Simulation summary

We ran MACE-MPA-0 (machine-learned potential) on LaPt4Si (space group Cmmm) and found that its unit cell volume is 219.8 Å³, its number of formula units Z is 2 and its volume per atom is 18.31 Å³.

When hexagonal ZnPt (space group P6̄m2, #187) is calculated with DFT-PBEsol, the cell volume (2 atoms) is 28.61 Å³.

When cubic caesium hexafluorogermanate (space group Fm3̄m, #225) is calculated with DFT-PBE, the volume of the unit cell (Z = 4) is 774.8 Å³.

When BeZn3S4 (space group P-43m) is calculated with DFT-HSE06, the conventional cell volume is 147.2 Å³ and the number of atoms in the cell is 8.

We ran SG4 on tetragonal TaNb₂Rh₃ (space group P4/mmm, #123) and found that its volume of the unit cell (6 atoms) is 92.09 Å³.

When monoclinic Al₅PSb₃As (space group Cm, #8) is calculated with PET-OMat-S (machine-learned potential), the cell volume is 533.8 Å³ and the number of formula units Z is 2.

When RaMn2Am2O7 (space group I4/mmm) is calculated with r²SCAN+U, the cell volume V is 317.0 Å³ and the number of formula units Z is 2.

We ran DFT-r2SCAN on tetragonal Ag₃CuF₆ (space group P4/mnc, #128) and found that its volume of the unit cell (Z = 2) is 268.6 Å³.

We ran DFT-r2SCAN on tetragonal BeAlVO₄ (space group P4₁22, #91) and found that its cell volume is 240.2 Å³ and its number of formula units Z is 4.

When CoPdNi4 (space group C2/m) is calculated with DFT-r2SCAN, the volume of the unit cell (Z = 2) is 137.1 Å³ and the volume per atom is 11.43 Å³.

When orthorhombic HgZn₄Se₄Te (space group Imm2, #44) is calculated with DFT (LDA), the cell volume V is 481.4 Å³ and the number of formula units Z is 2.

We ran PET-OMAD-S (machine-learned potential) on orthorhombic BeZnSe₂ (space group Pmc2₁, #26) and found that its volume of the unit cell is 155.9 Å³ and its number of formula units Z is 2.

When orthorhombic Mg₄PdPtH₈ (space group Cmmm, #65) is calculated with SevenNet-0 (machine-learned potential), the conventional cell volume (28 atoms) is 254.0 Å³ and the volume per atom is 9.071 Å³.

We ran DFT-PBEsol on monoclinic Al₃BP₄ (space group Cm, #8) and found that its unit-cell volume is 288.5 Å³ and its number of atoms in the cell is 16.

We ran M06-SX on cubic Rb₂NaFeBr₆ (space group Fm3̄m, #225) (remark: not the ground state) and found that its volume of the conventional unit cell is 1258 Å³ and its number of atoms in the cell is 40.

When tetragonal Pb₃GeO₄ (space group I4mm, #107) is calculated with DFT-PBEsol (remark: doubtful: it relaxed to a cell whose proportions differ from the given one's by over 8%), the conventional cell volume (16 atoms) is 293.5 Å³.

We ran DFT-PBEsol on cubic Ti₅V₃Cr₁₆ (space group P4̄3m, #215) and found that its unit-cell volume (Z = 1) is 303.2 Å³ and its volume per atom is 12.63 Å³.

We ran DFT-PBEsol on Ti8CN3 (space group C222) and found that its unit cell volume is 300.1 Å³, its number of formula units Z is 2 and its volume per atom is 12.50 Å³.

When Cr4ZrMo3N8 (space group Cm) is calculated with DFT-PBEsol, the volume of the unit cell is 292.8 Å³ and the number of formula units Z is 2.

We ran DFT-PBEsol on Mg2VO3 (space group Immm) and found that its unit cell volume (Z = 2) is 112.1 Å³.

When La2CoZn4 (space group P4/nmm) is calculated with DFT-r2SCAN, the conventional cell volume (Z = 2) is 273.3 Å³ and the volume per atom is 19.52 Å³.

When Ta₂AlC MAX phase is calculated with PET-OMat-S (machine-learned potential), the cell volume is 116.3 Å³, the number of formula units Z is 2 and the volume per atom is 14.54 Å³.

We ran DFT-PBE on tetragonal InGaSbN₃ (space group I4mm, #107) and found that its conventional cell volume (Z = 2) is 163.3 Å³.

When hexagonal ZrNi₂Al (space group P6₃/mmc, #194) is calculated with DFT-PBEsol, the unit cell volume (8 atoms) is 114.0 Å³.

We ran SevenNet-0 (machine-learned potential) on Ag2AlBO4 (space group I-4) and found that its unit cell volume is 180.4 Å³ and its number of formula units Z is 2.

When VMo2TaSe8 (space group P3m1) is calculated with rev-vdW-DF2, the unit cell volume is 249.9 Å³ and the number of formula units Z is 1.

We ran DFT-r2SCAN on cubic Ac₂Sn₂O₇ (space group Fd3̄m, #227) and found that its unit cell volume is 1305 Å³ and its number of atoms in the cell is 88.

When orthorhombic Co₃Ni₃Cu₁₀ (space group Cmmm, #65) is calculated with DFT-PBEsol, the volume of the conventional unit cell (32 atoms) is 351.6 Å³ and the volume per atom is 10.99 Å³.

When orthorhombic HgCd₃O₄ (space group Pmn2₁, #31) is calculated with HSEsol, the unit cell volume is 257.1 Å³ and the number of formula units Z is 2.

When Ti5V3N2 (space group I4/mmm) is calculated with HISS, the cell volume (Z = 2) is 263.1 Å³.

We ran r²SCAN+U on BiMnSnO5 (space group Pbam) and found that its volume of the conventional unit cell is 413.4 Å³ and its number of atoms in the cell is 32.

When rhombohedral CuZnNI (space group R3m, #160) is calculated with SevenNet-0 (machine-learned potential), the volume of the conventional unit cell (hexagonal axes) is 217.9 Å³ and the number of atoms in the cell is 12.